Computed values

crystal  space group  method  cell volume V (6 atoms) [Å³]  volume per atom [Å³]
tetragonal NbFe2  I4/mmm, tetragonal  PBEsol  78.61  13.10
tetragonal CoNiSi4  P4/mmm, tetragonal  MACE-MPA-0 (machine-learned potential)  78.82  13.14